Simulation summary

Task: estimate the r2SCAN-L result for delta-WN (space group P-6m2).
Answer: volume of the conventional unit cell (Z = 1) 20.71 Å³

Task: estimate the PET-OMAD-S (machine-learned potential) result for KAuCl2 (space group P63/mmc).
Answer: volume of the conventional unit cell 298.5 Å³ and number of formula units Z 2